DFT-r2SCAN run on Y3Zr3Rh9Si2 (P-62m) finished: energy above hull (E_hull) = 0.0 meV atom⁻¹, cohesive energy of the solid = 6.16 eV/atom, N(EF) = 0.28 per eV per atom, band-structure Sommerfeld coefficient γ_band = 11.2 mJ/(mol K²), ρ = 8.61 g cm⁻³